At the r²SCAN level, amorphous Cu58.6Zr41.4 (remark: a learned potential made the glass; this method failed its lab check) shows a total thermal conductivity at 600 K of 9.44 W/mK.
According to r²SCAN, amorphous Ti69N31 (remark: a learned potential made the glass; some cells are partly ordered; this method failed its lab check) has a total thermal conductivity at 600 K of 7.60 W/mK.
According to r²SCAN, amorphous Mo25Zr75 (remark: a learned potential made the glass; this method failed its lab check) has a total thermal conductivity at 600 K of 11.6 W/mK.
At the r²SCAN level, amorphous W57B31Mo12 (remark: a learned potential made the glass; this method failed its lab check) shows a total thermal conductivity at 600 K of 10.1 W/mK.
According to r²SCAN, amorphous Ca54Ti21Zr18Ni7 (remark: a learned potential made the glass; the alloy has partly unmixed; this method failed its lab check) has a total thermal conductivity at 100 K of 1.88 W/mK, a total thermal conductivity at 150 K of 2.68 W/mK, a total thermal conductivity at 200 K of 3.47 W/mK, a total thermal conductivity at 250 K of 4.25 W/mK, a total thermal conductivity at 400 K of 6.59 W/mK and a total thermal conductivity at 500 K of 8.13 W/mK.
At the r²SCAN level, amorphous Ir10N40Zr50 (remark: a learned potential made the glass; this method failed its lab check) shows a total thermal conductivity at 600 K of 4.54 W/mK.
According to r²SCAN, amorphous W57Si31Nb12 (remark: a learned potential made the glass; this method failed its lab check) has a total thermal conductivity at 600 K of 9.04 W/mK.